- ZrNiAs (Pnma): r2SCAN magnetic moment 0.00 μB/formula unit